| compound | symmetry | system | method | result |
|---|---|---|---|---|
| La8Ge5Te | I-4 | - | DFT (r2SCAN) | ΔE_f -1.1 eV atom⁻¹ |
| HP-KB3O5 | C2/c | - | DFT (r2SCAN) | mean on-site interatomic force constant (IFC) for K 42 N/m; mean on-site interatomic force constant (IFC) for B 571 N/m; mean on-site interatomic force constant (IFC) for O 438 N/m |
| MgZn₅ intermetallic | Cmmm | - | DFT (r2SCAN) | reflectance at a wavelength of 450 nm 80 %; reflectance at a wavelength of 550 nm 85 %; reflectance at a wavelength of 633 nm 90 %; reflectance at a wavelength of 650 nm 90 % |
| NaRaScSi₂O₇ | P2₁/m | - | DFT (r2SCAN) | Si–O nearest-neighbor distance 1.61 Å; Sc–O nearest-neighbor distance 2.03 Å; Na–O nearest-neighbor distance 2.41 Å; Ra–O nearest-neighbor distance 2.86 Å |
| MnFeRuGa intermetallic | Cm | - | DFT (r2SCAN) | C11 267 GPa; C12 130 GPa; C13 83.2 GPa; C22 277 GPa; C23 93.5 GPa; C33 313 GPa |
| Li₂YAtO₆ | R3̄ | - | hybrid DFT (HSE06) | theoretical minimum direct energy gap 3.24 eV; theoretical fundamental gap including spin–orbit effects 3.09 eV; theoretical E_g^dir (with SOC) 3.29 eV |
| lanthanum gallium selenide (La₃GaSe₆) | Cmc2₁ | - | r2SCAN+rVV10 | number of electrons in occupied 5d states per La atom 1.7; number of electrons in occupied 4f states per La atom 0.2; La 4f-band center vs. VBM (occupied states) -1.06 eV; number of electrons in occupied 4s states per Ga atom 1.0; Ga 4s-band center vs. VBM (occupied states) -6.91 eV; number of electrons in occupied 4p states per Ga atom 1.7 |
| LaLuCu2O6 | R32 | at 8 GPa | hybrid DFT (HSE06) | theoretical bandgap 0.0 eV |